Simulation summary

* BaIrAgGa2 [P4/mmm, No. 123]: DFT-r2SCAN electric field gradient Vzz at Ba 2.62 ×10²¹ V/m², Ba-site field-gradient asymmetry parameter 0.00, abs(CQ) for Ba 15.0 MHz, highest Ba NQR frequency 7.48 MHz, electric field gradient Vzz at Ag -26.6 ×10²¹ V/m², Ag-site field-gradient asymmetry parameter 0.00
* Ti4CN2 [Cmcm, No. 63]: DFT-r2SCAN unscreened Drude plasma frequency ħω_p 2.34 eV, minimum unscreened plasma energy over polarizations 1.91 eV, lowest volume plasmon energy Ep 13.37 eV, Q_LSP (−ε′/ε″) at 633 nm 0.15, total solar absorptance of an opaque surface 42 %, luminous transmittance of a 10 nm thick film 27 %
* CaSn(PO4)2 [C2/m, No. 12], hole transport: HSE06+SOC 300 K Seebeck coefficient when doped to 1e+18 carriers per cubic centimeter 678 μV/K, 300 K Seebeck coefficient when doped to 1e+19 carriers per cubic centimeter 480 μV/K, 300 K Seebeck coefficient when doped to 1e+20 carriers per cubic centimeter 285 μV/K, 300 K Seebeck coefficient when doped to 1e+21 carriers per cubic centimeter 106 μV/K
* 2H-CuGaO2 [P63/mmc, No. 194]: r2SCAN shifted to the HSE06 gap calculated E_onset − Eg 1.90 eV, lowest photon energy with direct absorption coefficient α_dir ≥ 10 μm⁻¹ 4.52 eV, direct-transition absorption coefficient α(589 nm) 0.00 per μm, photovoltaic efficiency limit of a 0.5 μm film from direct optical transitions 0.0 %
* LaRh3As [I4mm, No. 107]: DFT-r2SCAN N(EF) 0.54 per eV per atom
* K2OsCl4F2 [I4/mmm, No. 139]: r2SCAN+rVV10 formation energy relative to the convex hull 1 meV atom⁻¹, cohesive energy (E_coh) 3.77 eV/atom, mass density 3.68 g/cm3, DFT+SOC formation energy -1.833 eV/atom
* AlF3(0001) [R-3c] with a MnTe(10-12) [P63/mmc] overlayer: r2SCAN+rVV10 interface separation energy 0.54 J/m^2, shortest distance across the interface 2.09 Å, interfacial dipole energy -2.04 eV
* SrAg(SO4)2 [P-1, No. 2]: r2SCAN shifted to the HSE06 gap calculated E_onset − Eg 0.05 eV, lowest photon energy with direct absorption coefficient α_dir ≥ 10 μm⁻¹ 2.17 eV, direct-transition absorption coefficient α(589 nm) 0.00 per μm, photovoltaic efficiency limit of a 0.5 μm film from direct optical transitions 18.7 %
* Zr6IrBi2 [P-62m, No. 189]: DFT-r2SCAN N(EF) 0.60 per eV per atom
* WMoO2S2 [Pmc21]: r2SCAN+rVV10 cell volume per atom 14.3 Å³ per atom
* Ti3S [R-3c, No. 167]: SevenNet-0 (machine-learned potential) (remark: doubtful: it relaxed to a cell whose proportions differ from the given one's by over 8%) bulk modulus 106 GPa
* GdTi2Mn3 [P4/mmm, No. 123]: PBEsol+DMFT (remark: not the ground state) highest long-lived on-site d-electron moment in the paramagnetic (PM) phase 1.316 Bohr magnetons, largest instantaneous d-electron local moment 2.338 Bohr magnetons, m*/m_band 2.167
* RbAgI2 [I-4m2], Te substituting for I, 1 in 18: DFT-PBEsol total spin magnetic moment of the cell 1 Bohr magnetons, maximum spin magnetic moment on a single atom 0.362 Bohr magnetons
* NaSc2ZrO2N2 [R-3m, No. 166]: r2SCAN+rVV10 lowest intraband plasma frequency over all polarization directions 0.34 eV, largest principal plasma frequency 4.49 eV, ħω_p,a 4.49 eV, b-axis plasma frequency 4.49 eV, c-axis plasma frequency 0.34 eV, rms electron velocity at the Fermi level 6.92 10⁵ m/s
* CdSbO2F [P21/m, No. 11], -2% uniaxial strain along [010]: HSE06+D3 a-axis length 5.456 Å, unit cell dimension b 3.852 Å, unit cell dimension c 7.558 Å, mass density 6.024 g/cm3, mean NN distance 2.066 Å, shortest O–neighbor distance in the first coordination shell 1.962 Å
* HNiOF [R3m, No. 160]: mTASK maximum spin magnetic moment on a single atom 1.762 Bohr magnetons
* monoclinic HfO2 [P21/c, No. 14], substitutional S on the O site neighboring substitutional N on the O site: DFT-r2SCAN (remark: N_O–S_O(+5) may not be converged; the host may rearrange around N_O(+3); a level of N_O–S_O may be missing) pairing energy (positive if bound) for (N_O–S_O)^••••• formed from N_O^••• + S_O^•• 2.18 eV
* Y3Pt2AuZn3 [P-62m, No. 189]: DFT-r2SCAN Y 4d PDOS at EF (states/eV/Y atom) 1.04, Pt 5d PDOS at EF (states/eV/Pt atom) 0.17, Au 5d PDOS at EF (states/eV/Au atom) 0.071, Zn 3d PDOS at EF (states/eV/Zn atom) 0.007
* GaAs1−xSbx (x = 0.6875)–GaAs1−xSbx (x = 0.5) heterointerface (substrate: InP(110)): HSE06+SOC conduction band lineup (GaAs0.5Sb0.5 measured from GaAs0.3125Sb0.6875) -0.173 eV, valence band lineup (GaAs0.3125Sb0.6875 measured from GaAs0.5Sb0.5) 0.205 eV, calculated band gap Eg of GaAs0.3125Sb0.6875 0.693 eV, calculated band gap Eg of GaAs0.5Sb0.5 0.726 eV
* C9H11Cd2NO13 [P-1], (010) surface, ending in half a plane of H2O2 over H: r2SCAN+rVV10 change in distance of the outermost O atoms from the slab midplane on relaxation -0.10 Å, change in distance of the outermost H atoms from the slab midplane on relaxation 0.05 Å
* 1T-ZrTe2 [P-3m1, No. 164]: HSE06+SOC intrinsic S at 300 K -16 μV/K, intrinsic S at 600 K -29 μV/K, intrinsic S at 900 K -35 μV/K
* MgIn2GeN4 [I-42m, No. 121]: AFQMC on cohesion (with the RPA's size correction) E_coh (AFQMC) 4.162 eV/atom, correlation share of E_coh 52 %
* ordered CaRh2In0.5Ga1.5 [C222, No. 21]: DFT-HSE06 electronic DOS in a window of about ±0.4 eV centered on the Fermi energy 0.319 states/eV per atom
* Ag2CuGaSe4 [I-4]: DFT-r2SCAN optical absorption per unit volume of a small spherical particle in water between 400 and 700 nm 8.6 μm²/μm³, optical absorption per unit volume of a small spherical particle in water between 700 and 1350 nm 31 μm²/μm³